optB88-vdW run on IrCu (space group Pm-3m) finished: total magnetic moment per atom = 0.32 μB per atom
r²SCAN+rVV10 run on Cs2PoS2 (space group Cmc21) finished: distance to the convex hull = 0.0 meV per atom, cohesive energy per atom = 3.04 eV/atom, mass density = 5.08 g/cc, ΔEf with SOC = -0.996 eV/atom